First-principles data

We ran r2SCAN+U on Tl2NiGeO4 (space group P-1) and found that its cell volume is 265.1 Å³ and its number of formula units Z is 2.

When L21 FeCo2Sn is calculated with PBEsol, the unit cell volume is 205.6 Å³, the number of atoms in the cell is 16 and the volume per atom is 12.85 Å³.

We ran r²SCAN on ZnHg4S4Se (space group P1) (remark: doubtful: two programs disagree under PBEsol) and found that its volume of the unit cell is 252.9 Å³, its number of formula units Z is 1 and its volume per atom is 25.29 Å³.

When Si4HBr (space group P3m1) is calculated with optB86b-vdW, the unit-cell volume is 126.9 Å³, the number of atoms in the cell is 6 and the volume per atom is 21.15 Å³.

When Mo2Ru3 (space group I4/mmm) is calculated with r²SCAN, the unit cell volume (10 atoms) is 147.9 Å³.

When K2TiN2 (space group P-3m1) is calculated with r²SCAN, the unit cell volume is 92.43 Å³, the number of formula units Z is 1 and the volume per atom is 18.49 Å³.

When In2GaAlP4 (space group R3m) is calculated with CHGNet 0.3.0 (machine-learned potential), the unit cell volume (hexagonal axes) is 555.0 Å³, the number of atoms in the cell is 24 and the volume per atom is 23.12 Å³.

When SrNi4Bi12 (space group Im-3) is calculated with OFR2, the unit cell volume (34 atoms) is 886.7 Å³.